Computed values

trigonal CeGaBr (P-3m1) by r2SCAN+rVV10 → distance to the next valence band of its spin 0.11 eV
orthorhombic BaMoO3 (C2221) by r2SCAN+U → distance to the next valence band of its spin 0.00 eV
trigonal Rb2Np(PO4)2 (P-3) by r2SCAN meta-GGA → distance to the next valence band of its spin 0.00 eV
triclinic Na2BaUF8 (P1) by r2SCAN+U → distance to the next valence band of its spin 0.07 eV
rhombohedral Co2Ti3P6TeO24 (R3) by r2SCAN+U → distance to the next valence band of its spin 0.30 eV, distance to the valence top of the other spin 1.76 eV
Sr2GdBiO6 (P21/c) by r2SCAN meta-GGA → distance to the next valence band of its spin 0.03 eV
rhombohedral MgAl4VO8 (R3m) by r2SCAN+U → distance to the next valence band of its spin 0.00 eV
tetragonal CmOAt (P4/nmm) by r2SCAN+rVV10 → distance to the next valence band of its spin 0.21 eV
monoclinic K2TlCeCl6 (P21/c) by r2SCAN+U → distance to the next valence band of its spin 0.00 eV, distance to the valence top of the other spin 1.49 eV
tetragonal Rb2NpF8 (I4/mmm) by r2SCAN meta-GGA → distance to the next valence band of its spin 1.32 eV, distance to the valence top of the other spin 1.42 eV
tetragonal Ra2CaCu2HgO6 (P4/mmm) by r2SCAN meta-GGA → distance to the next valence band of its spin 0.00 eV
tetragonal CdMnGa4S8 (P-4) by r2SCAN meta-GGA → distance to the next valence band of its spin 0.11 eV
tetragonal Cs2BaCu2F7 (I4/mmm) by r2SCAN meta-GGA → distance to the next valence band of its spin 0.07 eV
monoclinic Na3RuCl7 (Cm) by r2SCAN+rVV10 → distance to the next valence band of its spin 0.53 eV
monoclinic Na2Mn3Cl8 (C2/m) by r2SCAN+U → distance to the next valence band of its spin 0.00 eV
monoclinic C8H7CuF3N4O4S (Cc) by r2SCAN+rVV10 → distance to the next valence band of its spin 0.06 eV